| formula | symmetry | method | result |
|---|---|---|---|
| Ag2TiO3 | Cmcm | r²SCAN+U | unit cell volume (Z = 4) 385.2 Å³ |
| Ti₃CdZnO₈ | No. 160 | MACE-MPA-0 (machine-learned potential) | volume of the unit cell (hexagonal axes, 39 atoms) 488.2 Å³ |
| Cu₁₂Sb₃AsS₁₆ | No. 38 | r2SCAN | unit cell volume (64 atoms) 1219 Å³; volume per atom 19.05 Å³ |
| Fe₂Mn₂NiSe₅ | No. 5 | r2SCAN | unit cell volume (Z = 2) 455.0 Å³ |
| ZrB2 | Cmmm | PBE | unit cell volume 61.62 Å³; number of formula units Z 2 |
| Ta₂SiTe₄ | No. 2 | r²SCAN+rVV10 | cell volume V (Z = 2) 360.5 Å³; volume per atom 25.75 Å³ |
| Y₂NBr₃ | No. 12 | r2SCAN | unit cell volume (Z = 4) 646.1 Å³ |
| B2 AlPd | - | r2SCAN | unit-cell volume 28.40 Å³; number of formula units Z 1 |
| LaYGaSi | Amm2 | r2SCAN | unit cell volume 199.9 Å³; number of formula units Z 2 |
| baddeleyite TiO₂ | - | MACE-MPA-0 (machine-learned potential) | unit cell volume (Z = 4) 119.7 Å³; volume per atom 9.972 Å³ |
| PtRhCu2 | Cmmm | PET-OMat-S (machine-learned potential) | volume of the unit cell 107.8 Å³; number of formula units Z 2 |
| Au₃YO₆ | No. 148 | r2SCAN | cell volume V (hexagonal axes) 386.7 Å³; number of formula units Z 3 |